Task: estimate the r²SCAN + spin-orbit coupling result for Ge3Te2Se (P3m1) (remark: The undoped crystal's own electrons and holes change the coefficient by 10 μV/K or more up to 10¹⁸ per cm³ at 600 K and up to 10¹⁹ at 900 K, and the second set's often at heavier doping and lower temperature too. Those values, of which some even have their sign reversed, hang on the gap, and on giving electrons and holes the same relaxation time. r2SCAN usually makes a gap too narrow. HSE06 gives these bands a gap of 0.57 eV).
Answer: intrinsic conductivity per unit relaxation time (σ/τ) at T = 600 K 0.15 ×10¹⁸ per Ω m s and intrinsic conductivity per unit relaxation time (σ/τ) at T = 900 K 1.2 ×10¹⁸ per Ω m s

Q: What does r²SCAN + spin-orbit coupling give for NpNa₅O₆ (C2/m, no. 12) (remark: The undoped crystal's own electrons and holes change the coefficient by 10 μV/K or more up to 10¹⁹ per cm³ at 900 K, and the second set's often at heavier doping and lower temperature too. Those values hang on the gap, and on giving electrons and holes the same relaxation time. r2SCAN usually makes a gap too narrow. HSE06 gives these bands a gap of 2.94 eV; The holes are so heavy that they may hop rather than move in bands, which the calculation assumes)?
A: The σ/τ in the direction of maximum conductivity at zero doping and T = 600 K is 9.3e-05 ×10¹⁸ per Ω m s, the σ/τ in the direction of maximum conductivity at zero doping and T = 900 K is 0.0040 ×10¹⁸ per Ω m s, the intrinsic conductivity per relaxation time σ/τ at 600 K along the second most conductive axis is 6.7e-05 ×10¹⁸ per Ω m s, the intrinsic conductivity per relaxation time σ/τ at 900 K along the second most conductive axis is 0.0030 ×10¹⁸ per Ω m s, the electrical conductivity divided by relaxation time (undoped, third-best conducting axis, 600 K) is 4.7e-05 ×10¹⁸ per Ω m s and the electrical conductivity divided by relaxation time (undoped, third-best conducting axis, 900 K) is 0.0026 ×10¹⁸ per Ω m s.

Task: estimate the HSE06 + spin-orbit coupling result for Bi₂Te₂Se (P2₁/m, no. 11).
Answer: electrical conductivity divided by relaxation time (undoped, third-best conducting axis, 300 K) 0.078 ×10¹⁸ per Ω m s, electrical conductivity divided by relaxation time (undoped, third-best conducting axis, 600 K) 0.92 ×10¹⁸ per Ω m s and electrical conductivity divided by relaxation time (undoped, third-best conducting axis, 900 K) 2.3 ×10¹⁸ per Ω m s

Q: What does HSE06 + spin-orbit coupling give for ε-indium(II) selenide?
A: The σ_aa/τ at zero doping and T = 600 K is 3.9e-05 ×10¹⁸ per Ω m s, the σ_aa/τ at zero doping and T = 900 K is 0.0028 ×10¹⁸ per Ω m s, the intrinsic c-axis conductivity per unit relaxation time (σ_c/τ) at T = 600 K is 8.3e-05 ×10¹⁸ per Ω m s and the intrinsic c-axis conductivity per unit relaxation time (σ_c/τ) at T = 900 K is 0.0054 ×10¹⁸ per Ω m s.

Task: estimate the r²SCAN + spin-orbit coupling result for Sr₂Sb₂O₂Se₃ (C2/m, no. 12) (remark: The undoped crystal's own electrons and holes change the coefficient by 10 μV/K or more up to 10¹⁸ per cm³ at 900 K, and the second set's often at heavier doping and lower temperature too. Those values hang on the gap, and on giving electrons and holes the same relaxation time. r2SCAN usually makes a gap too narrow. HSE06 gives these bands a gap of 1.12 eV).
Answer: intrinsic conductivity per unit relaxation time (σ/τ) at T = 600 K 0.0012 ×10¹⁸ per Ω m s and intrinsic conductivity per unit relaxation time (σ/τ) at T = 900 K 0.042 ×10¹⁸ per Ω m s

Q: What does r²SCAN + spin-orbit coupling give for ScAuSrTe₃ (P2₁/m, no. 11) (remark: The undoped crystal's own electrons and holes change the coefficient by 10 μV/K or more up to 10¹⁹ per cm³ at 600 K and up to 10¹⁹ at 900 K, and the second set's often at heavier doping and lower temperature too. Those values hang on the gap, and on giving electrons and holes the same relaxation time. r2SCAN usually makes a gap too narrow. HSE06 gives these bands a gap of 0.57 eV)?
A: The electrical conductivity divided by relaxation time (undoped, third-best conducting axis, 300 K) is 0.0049 ×10¹⁸ per Ω m s, the electrical conductivity divided by relaxation time (undoped, third-best conducting axis, 600 K) is 0.12 ×10¹⁸ per Ω m s and the electrical conductivity divided by relaxation time (undoped, third-best conducting axis, 900 K) is 0.41 ×10¹⁸ per Ω m s.

Q: What does r²SCAN + spin-orbit coupling give for RuNbP (Pnma, no. 62) (remark: The undoped crystal's own electrons and holes change the coefficient by 10 μV/K or more up to 10²¹ per cm³ at 300 K, up to 10²¹ at 600 K and up to 10²¹ at 900 K, and the second set's often at heavier doping and lower temperature too. Those values, of which some even have their sign reversed, hang on the overlap, and on giving electrons and holes the same relaxation time. r2SCAN can close a real gap. HSE06 gives these bands no gap)?
A: The intrinsic conductivity per unit relaxation time (σ/τ) at room temperature is 75 ×10¹⁸ per Ω m s, the intrinsic conductivity per unit relaxation time (σ/τ) at T = 600 K is 78 ×10¹⁸ per Ω m s and the intrinsic conductivity per unit relaxation time (σ/τ) at T = 900 K is 81 ×10¹⁸ per Ω m s.

Task: estimate the r²SCAN + spin-orbit coupling result for ordered SrTe₀.₈S₀.₂ (I4/mmm, no. 139).
Answer: intrinsic conductivity per unit relaxation time (σ/τ) at T = 900 K 6.9e-05 ×10¹⁸ per Ω m s